{"compound": "cubic distrontium silicide", "method": "DFT-r2SCAN", "net moment [μB/formula unit]": 0.00}